TaMgN2 (space group No. 166) by DFT-r2SCAN => total spin moment 0.00 μB/formula unit
CrW5B8 (space group C2) by DFT-r2SCAN (remark: another spin order may be lower) => total spin moment per formula unit 1.83 μB
antiperovskite AlMn3N by DFT-PBEsol (remark: other calculations of this phase find no net moment) => total magnetic moment per formula unit 2.84 μB
RuCo (space group No. 129) by WC (remark: another spin order may be lower) => magnetic moment 1.17 μB/formula unit
BaAg2GeS4 (space group I-42m) by DFT-HSE06 => net magnetic moment 0.00 μB per formula unit
α-AgSO4 (space group No. 15) by r2SCAN+rVV10 => magnetic moment 0.00 μB/formula unit
Ni2Pt3Fe (space group No. 47) by DFT-PBE (remark: another spin order may be lower) => magnetic moment 5.48 μB per formula unit
CePd6O8 (space group Cmmm) by DFT-r2SCAN (remark: the magnetic order is undecided) => total magnetic moment 0.22 μB/formula unit
AuZrMg2 (space group No. 26) by DFT-r2SCAN => magnetic moment 0.00 μB per formula unit
Sn2TiZrO6 (space group No. 146) by DFT-HSE06 => total magnetic moment 0.00 μB/formula unit
AmI3 (space group No. 176) by DFT-PBEsol (remark: another spin order may be lower) => total magnetic moment 6.0 μB/formula unit
BiSnSe2I (space group Pnma) by r2SCAN+rVV10 => net magnetic moment 0.00 μB per formula unit
VSn2TaO8 (space group Immm) by r2SCAN+rVV10 (remark: another spin order may be lower) => magnetic moment per formula unit 2.00 μB
MnCoZn (space group P3m1) by DFT-r2SCAN => total spin moment 5.2 μB per formula unit
TaTi2N3 (space group No. 71) by DFT-r2SCAN => total spin moment 0.00 μB/formula unit
ZrScTlS6 (space group No. 15) by r2SCAN+rVV10 => net magnetic moment 0.00 μB per formula unit
TcNb4Si (space group No. 124) by DFT-r2SCAN => magnetic moment per formula unit 0.00 μB
GaRuCo2 (space group No. 225) by DFT-r2SCAN => total spin moment per formula unit 4.85 μB
La6Si3Te14 (space group P3) by r2SCAN+rVV10 => total magnetic moment 0.00 μB per formula unit
WV2S4Te2 (space group No. 156) by r2SCAN+D3(BJ) (remark: another spin order may be lower) => total spin moment 2.06 μB per formula unit
double perovskite PtMgLa2O6 by DFT-HSE06 => magnetic moment per formula unit 0.00 μB
CuB2SiO6 (space group No. 148) by DFT-r2SCAN (remark: another spin order may be lower) => magnetic moment 1.0 μB/formula unit
LaCoAl2 (space group Cmcm) by DFT-r2SCAN => net magnetic moment 0.00 μB per formula unit
YGdP2 (space group No. 166) by DFT-PBEsol => total spin moment per formula unit 6.96 μB